Calculated properties

Task: estimate the r²SCAN+rVV10 result for CaCdS₂ (R3̄m).
Answer: conventional cell volume (hexagonal axes, Z = 3) 256.7 Å³

Q: What does r2SCAN give for Ba₅Ga₆O₁₄ (P2₁/c)?
A: The conventional cell volume is 804.0 Å³, the number of atoms in the cell is 50 and the volume per atom is 16.08 Å³.

Task: estimate the r²SCAN+rVV10 result for LiLuTe₂ (P4̄2₁m).
Answer: conventional cell volume 226.7 Å³ and number of formula units Z 2

Task: estimate the PBEsol result for Sc₂CdSnO₆ (P6̄m2).
Answer: conventional cell volume (Z = 1) 131.5 Å³ and volume per atom 13.15 Å³

Task: estimate the r²SCAN+rVV10 result for Y₂TaPdS₆ (P2₁/c).
Answer: conventional cell volume (Z = 2) 392.2 Å³ and volume per atom 19.61 Å³

Q: What does BLYP give for Ta₂PtAl₃ (P3m1)?
A: The conventional cell volume is 104.7 Å³ and the number of atoms in the cell is 6.

Task: estimate the LDA result for NiCu (C2/m).
Answer: conventional cell volume (8 atoms) 83.54 Å³

Q: What does HSE06 give for Sc₄InN₅ (I4/m)?
A: The conventional cell volume (20 atoms) is 230.9 Å³.

Q: What does r²SCANh give for AgAlSeS (Cc)?
A: The conventional cell volume is 364.8 Å³ and the number of formula units Z is 4.

Task: estimate the r2SCAN result for CoPtCu (P4/nmm).
Answer: conventional cell volume (6 atoms) 75.90 Å³

Task: estimate the rev-vdW-DF2 result for ZnSiF₆ (P4/mmm).
Answer: conventional cell volume (8 atoms) 117.1 Å³

Q: What does PBEsol give for IrCoZn₂ (P4/mmm) (remark: doubtful: it relaxed to a cell whose proportions differ from the given one's by over 8%)?
A: The conventional cell volume is 49.92 Å³, the number of formula units Z is 1 and the volume per atom is 12.48 Å³.

Q: What does r²SCAN+rVV10 give for Tl₆In₆Se₁₁S (C2/m)?
A: The conventional cell volume is 2526 Å³ and the number of atoms in the cell is 96.

Q: What does MACE-MPA-0 (machine-learned potential) give for MgAl (Pmma)?
A: The conventional cell volume is 77.28 Å³ and the number of formula units Z is 2.

Task: estimate the PBEsol result for CaHfN₂ (R3̄m).
Answer: conventional cell volume (hexagonal axes, Z = 3) 152.7 Å³

Task: estimate the TM result for CsCl-type PdCu.
Answer: conventional cell volume 26.08 Å³ and number of atoms in the cell 2